First-principles data

The point defect V_{Te} in Ta6O19Te2 (space group P63/m) (in the growth that favours it most) was studied in r2SCAN+rVV10 with HSE06 band edges, where its energy of formation for net charge +2 with the electron chemical potential at the VBM equals 0.28 eV, its energy of formation for net charge +1 with the electron chemical potential at the VBM equals 2.27 eV, its energy of formation for net charge 0 with the electron chemical potential at the VBM equals 3.55 eV, its energy of formation for net charge -1 with the electron chemical potential at the VBM equals 5.45 eV, its energy of formation for net charge -2 with the electron chemical potential at the VBM equals 7.02 eV and its energy of formation for net charge -3 with the electron chemical potential at the VBM equals 9.37 eV. Within r2SCAN with HSE06 band edges, the point defect Cr_{Al} in AlN (in the growth that favours it most) is found to have an energy of formation for net charge +3 with the electron chemical potential at the VBM of -1.89 eV, an energy of formation for net charge +2 with the electron chemical potential at the VBM of -1.72 eV, an energy of formation for net charge +1 with the electron chemical potential at the VBM of -1.08 eV, an energy of formation for net charge 0 with the electron chemical potential at the VBM of 1.82 eV, an energy of formation for net charge -1 with the electron chemical potential at the VBM of 5.76 eV and an energy of formation for net charge -2 with the electron chemical potential at the VBM of 10.89 eV. The point defect V_{Ba} in yavapaiite-type BaGeP2O8 (in the growth that favours it most) was studied in r2SCAN with HSE06 band edges, where its energy of formation for net charge -1 with the electron chemical potential at the VBM equals 5.01 eV and its energy of formation for net charge -2 with the electron chemical potential at the VBM equals 6.88 eV. The point defect O_{i} in β-PbO (space group Pbcm) (in the growth that favours it most) was studied in r2SCAN+rVV10 with HSE06 band edges, where its energy of formation for net charge +2 with the electron chemical potential at the VBM equals 0.00 eV, its energy of formation for net charge +1 with the electron chemical potential at the VBM equals 0.82 eV, its energy of formation for net charge 0 with the electron chemical potential at the VBM equals 1.29 eV and its energy of formation for net charge -2 with the electron chemical potential at the VBM equals 4.83 eV. Within r2SCAN with HSE06 band edges, the point defect F_{O} in MgCu2O4 (space group I41/a) (in equilibrium with the phases into which the crystal would decompose) (remark: further charges may be stable) is found to have an energy of formation for net charge +1 with the electron chemical potential at the VBM of -0.27 eV. The point defect V_{Zn} in chalcopyrite ZnSiSb2 (in the growth that favours it most) was studied in r2SCAN+rVV10 with HSE06 band edges, where its energy of formation for net charge 0 with the electron chemical potential at the VBM equals 1.77 eV, its energy of formation for net charge -1 with the electron chemical potential at the VBM equals 1.79 eV and its energy of formation for net charge -2 with the electron chemical potential at the VBM equals 1.84 eV. Within r2SCAN with HSE06 band edges, the point defect O_{i} in orthorhombic AlYO3 (in the growth that favours it most) (remark: further charges may be stable) is found to have an energy of formation for net charge +1 with the electron chemical potential at the VBM of 2.74 eV, an energy of formation for net charge 0 with the electron chemical potential at the VBM of 3.86 eV and an energy of formation for net charge -2 with the electron chemical potential at the VBM of 11.61 eV. Within r2SCAN with HSE06 band edges, the point defect V_{In} in InZn3AgS5 (space group P1) (site 1a at 0.5 0.74 0.2, in the growth that favours it most) (remark: further charges may be stable) is found to have an energy of formation for net charge +3 with the electron chemical potential at the VBM of 1.98 eV, an energy of formation for net charge +2 with the electron chemical potential at the VBM of 1.49 eV, an energy of formation for net charge +1 with the electron chemical potential at the VBM of 1.63 eV, an energy of formation for net charge 0 with the electron chemical potential at the VBM of 2.60 eV, an energy of formation for net charge -1 with the electron chemical potential at the VBM of 3.40 eV and an energy of formation for net charge -2 with the electron chemical potential at the VBM of 4.87 eV. Within r2SCAN with HSE06 band edges, the point defect Yb_{La} in WLa2O6 (space group Pmn21) (site 2a at 0 0.04 0, in the growth that favours it most) is found to have an energy of formation for net charge +1 with the electron chemical potential at the VBM of -0.92 eV, an energy of formation for net charge 0 with the electron chemical potential at the VBM of -0.04 eV and an energy of formation for net charge -1 with the electron chemical potential at the VBM of 3.32 eV. The point defect As_{P} in BeSiAsP (space group Cc) (in the growth that favours it most) was studied in r2SCAN with HSE06 band edges, where its energy of formation for net charge 0 with the electron chemical potential at the VBM equals 0.08 eV. Within r2SCAN with HSE06 band edges, the point defect V_{B} in LuBiB2O6 (space group R-3) (in the growth that favours it most) is found to have an energy of formation for net charge -3 with the electron chemical potential at the VBM of 9.34 eV. Within r2SCAN with HSE06 band edges, Mo on As's site in NbO(AsO4) (space group P4/n) (in the growth that favours it most) (remark: further charges may be stable) is found to have an energy of formation for net charge +1 with the electron chemical potential at the VBM of -2.77 eV and an energy of formation for net charge 0 with the electron chemical potential at the VBM of 1.16 eV. Within r2SCAN with HSE06 band edges, the point defect Mg_{Cu} in Cu2SrGeS4 (space group P3221) (in the growth that favours it most) (remark: further charges may be stable) is found to have an energy of formation for net charge +1 with the electron chemical potential at the VBM of -0.10 eV and an energy of formation for net charge -1 with the electron chemical potential at the VBM of 3.64 eV. The point defect N_{O} in O3-RhNaO2 (in the growth that favours it most) was studied in r2SCAN with HSE06 band edges, where its energy of formation for net charge -1 with the electron chemical potential at the VBM equals 3.40 eV. The point defect Sn_{As} in As2SeS2 (space group P21/c) (site 4e at 0.29 0.67 0.98, in the growth that favours it most) was studied in r2SCAN+rVV10 with HSE06 band edges, where its energy of formation for net charge +1 with the electron chemical potential at the VBM equals 0.83 eV, its energy of formation for net charge 0 with the electron chemical potential at the VBM equals 1.14 eV and its energy of formation for net charge -1 with the electron chemical potential at the VBM equals 1.89 eV. The point defect P_{N} in C17H16N2 (space group P-1) (site 2i at 0.17 0.87 0.19, in equilibrium with the phases into which the crystal would decompose) was studied in r2SCAN+rVV10 with HSE06 band edges, where its energy of formation for net charge 0 with the electron chemical potential at the VBM equals 1.11 eV.